Calculated properties

Q: What does PET-MAD-S 1.6 (machine-learned potential) give for tetragonal Zr$_3$SnO$_8$ [I$\bar{4}$2m]?
A: The unit cell volume is 273.7 Å³ and the number of formula units Z is 2.

Task: estimate the PBE0 result for monoclinic BaCaH$_4$ [P2$_1$/m].
Answer: unit cell volume (12 atoms) 181.4 Å³ and volume per atom 15.12 Å³

Q: What does r2SCAN+U give for orthorhombic Mn$_2$TiO$_4$ [Pnma]?
A: The unit cell volume is 347.2 Å³ and the number of formula units Z is 4.

Task: estimate the r2SCAN meta-GGA result for tetragonal Ag$_4$TiTe$_4$ [I$\bar{4}$2m].
Answer: unit cell volume (Z = 2) 530.2 Å³ and volume per atom 29.46 Å³